| Crystal | Symmetry | Case | Method | Remark | Result | experiment |
|---|---|---|---|---|---|---|
| Na2InAlSe4 | I-4 | - | HSE | - | calculated smallest direct gap 2.979 eV | - |
| zinc-blende GaN | F-43m | -1.6% uniaxial strain along [110] | GGA-PBEsol | - | static k value 10 | unstrained GaN (zincblende, F-43m): static permittivity = 9.3 |
| LiSi2N3 | Cmc21 | at 600 K | r²SCAN | - | lattice thermal conductivity along the a axis within a single 100 nm grain 14 W/mK; intragranular κ_lat along the b axis (grain size 100 nm) 17 W/mK; grain-interior phonon thermal conductivity parallel to c at 100 nm grain size 18 W/mK | - |
| CaSc2O4 | Fd-3m | substitutional N impurity at the O site, Δμ at the growth limit of lowest defect ΔH_f | r²SCAN with HSE06 band edges | further charges may be stable | formation energy in the +2 charge state with the Fermi level at the valence band maximum -0.23 eV; formation energy in the +1 charge state with the Fermi level at the valence band maximum 1.18 eV; formation energy in the 0 charge state with the Fermi level at the valence band maximum 2.51 eV; formation energy in the -1 charge state with the Fermi level at the valence band maximum 4.70 eV | - |
| MnSbSe2 | P21/m | - | r²SCAN+rVV10 | - | volume 25 Å³/atom | - |
| Ba2NbIrO6 | Fm-3m | - | BLYP | without LO-TO splitting | highest Γ-point phonon frequency 702 cm^-1 | - |
| Ba4Cd4SiGe3 | I4mm | - | HSE | - | minimum optical phonon frequency ω_min at the Γ point (imaginary modes negative) 61.00 cm^-1 | - |
| Mg3Zn2Se2Te3 | Imm2 | - | DD-r²SCANH | - | calculated smallest direct gap 3.120 eV | - |